Computed values

formula, symmetry, functional, remark, result
Am1 O4 Sr2, Pbam, r2SCAN, -, E_hull 0.0 meV/atom; cohesive energy per atom 5.55 eV per atom; D_calc 7.12 g cm⁻³; formation energy with SOC -3.135 eV per atom
melt-quenched amorphous Ge₀.₄₃S₀.₃₆Si₀.₂₁, -, r²SCAN with HSE06's shift, a learned potential made the glass, refractive index at 1550 nm 3.403